formula & symmetry & theory & result \\
\hline
hexagonal HoMnO$_3$ & P6$_3$cm & BEEF-vdW & volume of the unit cell (Z = 6) 379.8 Å³ \\
C$_6$Te$_2$F$_{12}$ & P2$_1$/c & r²SCAN+rVV10 & cell volume V (Z = 2) 547.2 Å³ \\
tetragonal WO$_3$ & P4/ncc & r²SCAN+U & unit cell volume 216.5 Å³; number of formula units Z 4 \\
Fr$_3$Bi & P6$_3$/mmc & PBEsol & cell volume V 467.6 Å³; number of atoms in the cell 8; volume per atom 58.44 Å³ \\